{"compound": "Mn2Sb3Te", "space_group": "Pm", "method": "r²SCAN", "states at Fermi level with spin-orbit coupling [per eV per atom]": 0.39}
{"compound": "Sn3As", "space_group": "Pmm2", "method": "r²SCAN+rVV10", "states at Fermi level with spin-orbit coupling [per eV per atom]": 0.39}
{"compound": "Ca6Sn2P", "space_group": "P-62m", "method": "r²SCAN", "states at Fermi level with spin-orbit coupling [per eV per atom]": 0.38}
{"compound": "Hf3Rh2Si3", "space_group": "Cmcm", "method": "r²SCAN", "states at Fermi level with spin-orbit coupling [per eV per atom]": 0.54, "cohesive energy with spin-orbit coupling [eV/atom]": 6.36}